DFT results

Formula & Space group & Theory & Magnetic moment [μB per atom] \\
\hline
Ru$_3$Ir$_2$Co$_2$ & No. 166 & rMS-RPBEl & 0.53 \\
YCrSi$_2$ & No. 63 & r2SCAN meta-GGA & 0.00 \\
zinc-blende ZnS & No. 216 & r2SCAN meta-GGA & 0.00 \\
Zr$_2$RhZn$_3$ & No. 166 & r2SCAN meta-GGA & 0.24 \\
MnCo$_2$Pd$_9$ & No. 123 & HSE06 hybrid DFT & 1.00 \\
BaYPuO$_6$ & No. 163 & r2SCAN meta-GGA & 0.11 \\
Li$_2$Mg$_2$Ge$_5$O$_{13}$ & No. 2 & r2SCAN meta-GGA & 0.00 \\
Hg32Be7TcSe40 & P-4 & r2SCAN+rVV10 & 0.00 \\